First-principles data

With r²SCAN, we obtain for Cs₂TeCl₄I₂ (I4/mmm) (external pressure of 4.5 GPa) a static εr of 8.1. With r²SCAN, we obtain for Sr2TiO3F2 (P4/nmm) a compression modulus of 100 GPa.